Calculated properties

compound; symmetry; theory; remark; result
L12 FePt3; -; rSCAN; not the ground state; total spin moment per formula unit 4.83 μB
HgCd3Ta4O14; R-3m; HSE; -; magnetic moment 0.00 μB/formula unit
K2Fe2Zn4O7; P4_2/mnm, no. 136; PBE+U; -; net moment 0.00 μB/formula unit
Ni3MnO4; R-3m, no. 166; r2SCAN+U; -; net magnetic moment 0.00 μB per formula unit